Computed values

| Compound | Symmetry | Theory | Result |
|---|---|---|---|
| Mg2O3Zn | Cc, #9 | hybrid DFT (HSE06) | calculated band gap 4.16 eV |
| Co8NbZr3 | R3m, #160 | DFT (r2SCAN) | elastic constant (C11) 287 GPa; elastic constant (C12) 128 GPa; elastic constant (C13) 110 GPa; elastic constant (C33) 305 GPa; elastic constant (C44) 69.9 GPa; elastic constant (C14) -21.3 GPa |